First-principles data

r2SCAN+rVV10 run on AgBa6P2 (No. 162) finished: density ρ = 3.84 g/cm3
r2SCAN+D4 run on Pt4La3 (No. 148) finished: density ρ = 12.30 g/cm3, ΔE vs. competing phases = -4 meV per atom, DOS at the Fermi level = 0.46 per eV per atom
r2SCAN+rVV10 run on amorphous hafnium aluminum zirconium oxynitride (Hf0.71Al0.19Zr0.1O1.248N0.438) (remark: a learned potential made the glass) finished: density ρ = 8.44 g/cm3
DFT (r2SCAN) run on FeCo7 (Fm-3m) finished: density ρ = 8.87 g/cm3, cohesive energy of the solid = 4.73 eV atom⁻¹, DOS at the Fermi level = 0.60 per eV per atom
r2SCAN+rVV10 run on Sc2SiSe (No. 63) finished: density ρ = 4.30 g/cm3, ΔE vs. competing phases = 0 meV per atom, cohesive energy of the solid = 5.39 eV atom⁻¹, DOS at the Fermi level = 0.44 per eV per atom
DFT (PBEsol) run on Al3In3SiS8 (No. 16) finished: density ρ = 3.41 g/cm3, ΔE vs. competing phases = 14 meV per atom
DFT (r2SCAN) run on amorphous Cu0.6B0.22W0.18 alloy (remark: a learned potential made the glass) finished: density ρ = 10.750 g/cm3, formation energy E_f = 0.177 eV atom⁻¹
r2SCAN+rVV10 run on a-Al0.51Si0.49O1.75 (remark: a learned potential made the glass) finished: density ρ = 2.629 g/cm3, elastic modulus = 90.910 GPa, mean cationic coordination number ⟨CN⟩ = 4.189, average bond distance = 1.716 Å, formation energy E_f = -3.044 eV atom⁻¹
DFT (r2SCAN) run on Cu3PO4 (No. 164) finished: density ρ = 5.22 g/cm3, ΔE vs. competing phases = 98 meV per atom, cohesive energy of the solid = 4.56 eV atom⁻¹
rev-vdW-DF2 run on SnSe (No. 216) finished: density ρ = 4.313 g/cm3, mean nearest-neighbor separation = 2.913 Å, a-axis lattice constant = 6.727 Å, shortest Sn–X distance (X any atom) = 2.913 Å [expt.: SnSe (Pnma): density 6.179 g/cm³]
DFT (r2SCAN) run on InGa2BAs2P2 (Cm) finished: density ρ = 4.853 g/cm3, mean nearest-neighbor separation = 2.231 Å, a-axis lattice constant = 12.89 Å, lattice parameter b = 3.837 Å, c-axis length = 6.688 Å, angle between the a and c axes of the conventional cell = 99.50 deg
DFT (r2SCAN) run on NaSc5Ir4Ag2 (P4/mmm) finished: density ρ = 9.51 g/cm3, ΔE vs. competing phases = 27 meV per atom, cohesive energy of the solid = 5.41 eV atom⁻¹, DOS at the Fermi level = 0.27 per eV per atom
DFT (r2SCAN) run on Sn3La5C (No. 193) finished: density ρ = 6.41 g/cm3
DFT (r2SCAN) run on amorphous Ni0.44Ta0.31B0.18P0.07 alloy (remark: a learned potential made the glass) finished: density ρ = 11.8 g/cm3
rev-vdW-DF2 run on Be2CsSbF8 (No. 147) finished: density ρ = 3.53 g/cm3, ΔE vs. competing phases = 63 meV per atom
r2SCAN+rVV10 run on AgPrAsP (No. 62) finished: density ρ = 6.94 g/cm3, ΔE vs. competing phases = 42 meV per atom, DOS at the Fermi level = 0.14 per eV per atom
DFT (r2SCAN) run on Hf2GeO6 (No. 2) finished: density ρ = 9.11 g/cm3, ΔE vs. competing phases = 20 meV per atom, cohesive energy of the solid = 6.87 eV atom⁻¹
DFT (r2SCAN) run on Hf2Zr2Pb3B3 (P3m1) finished: density ρ = 10.31 g/cm3, ΔE vs. competing phases = 150 meV per atom, cohesive energy of the solid = 5.62 eV atom⁻¹, DOS at the Fermi level = 0.41 per eV per atom
DFT (r2SCAN) run on Ta2Ir5Si (P-4m2) finished: density ρ = 18.22 g/cm3, ΔE vs. competing phases = 90 meV per atom, cohesive energy of the solid = 7.72 eV atom⁻¹, DOS at the Fermi level = 0.29 per eV per atom
DFT (r2SCAN) run on Cs2K3NaH4Cl2 (C2) finished: density ρ = 2.181 g/cm3, mean nearest-neighbor separation = 2.716 Å, a-axis lattice constant = 6.878 Å, lattice parameter b = 15.47 Å, c-axis length = 6.882 Å, angle between the a and c axes of the conventional cell = 90.12 deg